* Cd<sub>2</sub>TeS in R3m: DFT-r2SCAN net magnetic moment 0.00 μB/formula unit
* ReCd<sub>8</sub>Hg<sub>7</sub>Te<sub>8</sub>S<sub>8</sub> in P1: r2SCAN+rVV10 net magnetic moment per formula unit 3.00 μB
* Fe3Ge in Pm-3n: DFT (LDA) net moment 6.71 μB per formula unit
* AgCuHgGeS4 in I-4: DFT-HSE06 magnetic moment per formula unit 0.00 μB
* RhMn<sub>4</sub>Li<sub>7</sub>O<sub>12</sub> in C2: DFT (LDA) (remark: another spin order may be lower) net moment 13.88 μB per formula unit
* ZrNbCuSi2As2 in P4/nmm: DFT-r2SCAN magnetic moment per formula unit 0.00 μB
* Rh<sub>2</sub>SF in P-6m2: DFT-PBE magnetic moment 0.00 μB per formula unit
* TlCdLi<sub>2</sub> in Fm-3m: DFT-r2SCAN net moment 0.00 μB per formula unit
* Ni<sub>3</sub>FeGe<sub>3</sub>As in Pm: DFT-r2SCAN total magnetic moment 0.00 μB/formula unit
* MnNaKH<sub>6</sub> in P4<sub>2</sub>/mmc: DFT-r2SCAN (remark: another spin order may be lower) magnetic moment per formula unit 3.00 μB
* Ga<sub>4</sub>Ni<sub>4</sub>Ru<sub>3</sub>FeMn<sub>4</sub> in P-43m: DFT-HSE06 (remark: another spin order may be lower) magnetic moment 20.09 μB per formula unit
* HfCrFeAl in F-43m: DFT-r2SCAN net magnetic moment 3.0 μB per formula unit
* UO2(SO4) in P21/c: HSE06+D3 magnetic moment per formula unit 0.00 μB
* Mo<sub>3</sub>Y<sub>2</sub>Si<sub>4</sub> in P2<sub>1</sub>/c: DFT-r2SCAN magnetic moment 0.00 μB/formula unit
* V<sub>7</sub>PdCa<sub>12</sub>O<sub>32</sub> in P1: DFT-r2SCAN (remark: the magnetic order is undecided) magnetic moment 1.00 μB/formula unit
* Sc5In7Sn8 in P4/m: DFT-r2SCAN net moment 0.00 μB per formula unit
* MoB<sub>4</sub> in R-3m: DFT (LDA) total magnetic moment 0.00 μB per formula unit
* SnCrS<sub>2</sub> in R-3m: DFT-r2SCAN magnetic moment per formula unit 0.00 μB
* PdNi in R-3m: DFT-r2SCAN magnetic moment 1.16 μB/formula unit
* Al<sub>4</sub>Co<sub>3</sub>Mn in P4/mmm: DFT-HSE06 total magnetic moment per formula unit 3.46 μB
* Ta<sub>7</sub>S<sub>2</sub> in I4/mmm: r2SCAN+rVV10 total magnetic moment 0.00 μB/formula unit
* PtCo<sub>2</sub>Nb<sub>3</sub>Si<sub>3</sub> in P3m1: DFT-PBEsol (remark: another spin order may be lower) total magnetic moment per formula unit 0.64 μB
* La2SnO5 in C2/c: r2SCAN+rVV10 total spin moment 0.00 μB/formula unit
* Nb<sub>2</sub>ZrO<sub>7</sub> in Cm: r2SCAN+rVV10 total magnetic moment 0.00 μB per formula unit
* Heusler SnMnNi<sub>2</sub>: WC total spin moment 3.93 μB/formula unit
* SrBrCl in P4/nmm: DFT-HSE06 magnetic moment per formula unit 0.00 μB
* SnPdFe<sub>2</sub> in P3m1: DFT-r2SCAN (remark: the magnetic order is undecided) net magnetic moment 5.41 μB/formula unit
* BiTi<sub>2</sub>LaO<sub>6</sub> in I4mm: v2-sregTM (remark: another spin order may be lower) magnetic moment 0.87 μB/formula unit
* Al<sub>6</sub>Rh<sub>2</sub>Co<sub>3</sub>Pt in Amm2: HISS (remark: doubtful; another spin order may be lower) magnetic moment 3.68 μB/formula unit
* NaOCN in R3m: DFT-r2SCAN total spin moment 0.00 μB/formula unit
* GaLiGe<sub>2</sub>N<sub>4</sub> in I-42m: r2SCAN+rVV10 magnetic moment per formula unit 0.00 μB
* GaZr<sub>3</sub> in Pnma: DFT-PBE net moment per formula unit 0.00 μB